Computed values

We ran r2SCAN meta-GGA on PdPtGa2 (P-3m1) and found that its total magnetic moment per formula unit is 0.00 μB.
We ran BEEF-vdW on Eu2PBr (R-3m) and found that its total magnetic moment per formula unit is 13.99 μB.
We ran DFT-LDA on SnGeMoSiO$_6$ (R3) (remark: another spin order may be lower) and found that its total magnetic moment per formula unit is 2.00 μB.
We ran r2SCAN meta-GGA on NiAgCu$_2$ (R3m) (remark: doubtful) and found that its total magnetic moment per formula unit is 0.31 μB.
When PdGeS (Pca2$_1$) is calculated with r2SCAN meta-GGA, the total magnetic moment per formula unit is 0.00 μB.
We ran GGA-PBE on Cs$_2$SrAuBi (P4/nmm) and found that its total magnetic moment per formula unit is 0.00 μB.
We ran GGA-PBEsol on ErGa$_2$ (P6/mmm) (remark: other calculations of this phase find no net moment) and found that its total magnetic moment per formula unit is 2.48 μB.
When Ba$_2$Cu$_2$Se$_3$ (R$\bar{3}$m) is calculated with r2SCAN meta-GGA, the total magnetic moment per formula unit is 0.00 μB.
We ran MVS on Co$_7$CuN$_2$ (P4/mmm) (remark: another spin order may be lower) and found that its total magnetic moment per formula unit is 12.03 μB.
When Sr$_{23}$MgNi$_{24}$O$_{72}$ (Cm) is calculated with r2SCAN+U, the total magnetic moment per formula unit is 0.00 μB.
When Fe2TiAl (Fm-3m) is calculated with r2SCAN meta-GGA, the total magnetic moment per formula unit is 0.98 μB.
When ErPd2In (Fm-3m) is calculated with r2SCAN+rVV10 (remark: 4f moments left out), the total magnetic moment per formula unit is 0.00 μB.
When Li2CaAl2Si2 (R-3m) is calculated with r2SCAN meta-GGA, the total magnetic moment per formula unit is 0.00 μB.
When Ti$_2$Ge$_3$Si (Pmma) is calculated with r2SCAN meta-GGA, the total magnetic moment per formula unit is 0.00 μB.
When ScVTe$_4$ (P$\bar{6}$m2) is calculated with DFT-LDA (remark: another spin order may be lower), the total magnetic moment per formula unit is 0.90 μB.
When Mn$_2$NiAl$_3$ (P4/mmm) is calculated with PBEsol+SOC (remark: other calculations of this phase find no net moment), the total magnetic moment per formula unit is 4.18 μB.
We ran r2SCAN+rVV10 on cesium hexabromotungstate(IV) (Fm$\bar{3}$m) and found that its total magnetic moment per formula unit is 0.00 μB.
We ran r2SCANh on rubidium zinc bromide (P2$_1$/m) and found that its total magnetic moment per formula unit is 0.00 μB.
When Si2B2O7 (P1) is calculated with r2SCAN+rVV10, the total magnetic moment per formula unit is 0.00 μB.
We ran r2SCAN+rVV10 on KSO3Cl (P21/m) and found that its total magnetic moment per formula unit is 0.00 μB.
We ran r2SCAN meta-GGA on CaIn$_3$Ge$_4$ (P3m1) and found that its total magnetic moment per formula unit is 0.00 μB.
When Cu$_2$Ag$_6$Zn$_3$Si$_2$ (I4/mmm) is calculated with r2SCAN meta-GGA, the total magnetic moment per formula unit is 0.00 μB.
We ran GGA-PBE on Co4Be3B (Im-3m) and found that its total magnetic moment per formula unit is 0.00 μB.
We ran r2SCAN meta-GGA on FeVO4 (Cmmm) (remark: doubtful: the cell may not be fully relaxed; other calculations of this phase find no net moment) and found that its total magnetic moment per formula unit is 4.93 μB.